compound	space group	case	method	net magnetic moment μ [Bohr magnetons per atom]
TaMn3O8	Cmmm	-	HSE06	0.00
RhAgS2	R-3m	-	r2SCAN+rVV10	0.00
Sc3PdGa3	Cmcm	-	r²SCAN	0.00
Bi9Ti8	P4/nmm	-	r²SCAN	0.00
ZrTiPd	Amm2	-	r²SCAN	0.09
TaNiF6	P4/mmm	P4/mmm order with 67% unlike pairs	PBEsol	0.20
WCaBa2O6	I4/m	-	r²SCAN	0.00
Mn4Rh2As3	Amm2	-	r²SCAN	0.95